Computed values

K4NaI5 (space group R-3m) | r2SCAN+rVV10 | formation energy per atom: -1.64 eV per atom
ZnAu2PtBa6 (space group R3) | r2SCAN | formation energy per atom: -0.54 eV per atom
In4Se3 (space group Pnnm) | r2SCAN+rVV10 | formation energy per atom: -0.55 eV per atom
Heusler Rh2MnSn (space group Fm-3m) | r2SCAN | formation energy per atom: -0.60 eV per atom
Ga3Zn2 (space group P-3m1) | r2SCAN | formation energy per atom: 0.12 eV per atom
NaLuF4 (space group P-3) | r2SCAN | formation energy per atom: -3.95 eV per atom
Ta5V5Ga6 (space group Pm) | r2SCAN | formation energy per atom: -0.31 eV per atom
MgRaPH (space group P3m1) | r2SCAN | formation energy per atom: -0.87 eV per atom
AgScLa2 (space group Imm2) | r2SCAN | formation energy per atom: -0.09 eV per atom
OsRu3 (space group P6_3/mmc) | PBEsol | formation energy per atom: -0.01 eV per atom
FeCr2O4 (space group Fd-3m) | revPBE | formation energy per atom: -1.59 eV per atom [lab value: formation enthalpy -1444.7 kJ/mol (chromite, 298 K)]
Fe5Pt (space group C2/m), spins ferromagnetic | PBEsol | formation energy per atom: -0.03 eV per atom
Sb2S (space group P-3m1) | r2SCAN+rVV10 | formation energy per atom: -0.11 eV per atom
Bi3CuO6 (space group P2/m) | r2SCAN | formation energy per atom: -1.12 eV per atom
Zn2CoY2 (space group C2/m) | r2SCAN | formation energy per atom: -0.26 eV per atom
Ga4Cu3Ca (space group P4/mmm) | r2SCAN | formation energy per atom: -0.24 eV per atom
Tl2Ta2HP7O24 (space group P2_1/m) | r2SCAN | formation energy per atom: -2.34 eV per atom
D03 GaFe3 | LAK | formation energy per atom: 0.01 eV per atom
Nd32RhBi15Sb16 (space group Pm-3m) | r2SCAN | formation energy per atom: -1.29 eV per atom
XeF2 (space group I4/mmm) | r2SCAN+rVV10 | formation energy per atom: -0.70 eV per atom [lab value: formation enthalpy -39.2 kcal/mol (solid, 298 K)]
TeSe2 (space group R-3m) | r2SCAN+rVV10 | formation energy per atom: 0.04 eV per atom
ZnCu2SiTeS3 (space group Cm) | r2SCAN | formation energy per atom: -0.52 eV per atom
Ag2SrBaP2 (space group P-3m1) | MACE-MPA-0 (machine-learned potential) | formation energy per atom: -0.76 eV per atom
Pb8S5SeTe2 (space group P2/m) | MACE-MPA-0 (machine-learned potential) | formation energy per atom: -0.49 eV per atom
W2Se5O (space group I4/mmm) | r2SCAN | formation energy per atom: -0.14 eV per atom
Y2SeO6 (space group I-42m) | HSE06 | formation energy per atom: -2.43 eV per atom
Mn2AsP (space group Pmmn) | r2SCAN | formation energy per atom: -0.49 eV per atom
Sr2SH2 (space group I4/mmm) | HSE06 | formation energy per atom: -1.20 eV per atom
Sn2Rh (space group I4/mcm), on the r2SCAN structure | RPA (remark: from white Sn) | formation energy per atom: -0.49 eV per atom
Ag3IrSc4 (space group R-3m) | r2SCAN | formation energy per atom: -0.50 eV per atom
TcLa6I10 (space group P-1) | r2SCAN+rVV10 | formation energy per atom: -1.48 eV per atom
Cu2NaKTe2 (space group P-3m1) | PBEsol | formation energy per atom: -0.51 eV per atom